Simulation summary

When rhombohedral Cd1 O6 Pb1 Sb2 (R3) is calculated with HSE06 hybrid DFT (remark: without LO-TO splitting), the highest optical phonon frequency at Γ is 706 cm^-1.

When rhombohedral Co3 Mn1 Na3 O8 (R-3m) is calculated with HSE06 hybrid DFT, the calculated lowest direct bandgap is 3.71 eV.

We ran r2SCAN meta-GGA on Ba2ScGeO6 (Fm-3m) and found that its imaginary part of the interband dielectric function at 3 eV is 0.01 and its imaginary part of the interband dielectric function at 5 eV is 0.00.

We ran r2SCAN with HSE06 band edges on the Sr5Ge3/Ge(110) interface and found that its n-type SBH is 0.56 eV and its p-type SBH is 0.10 eV.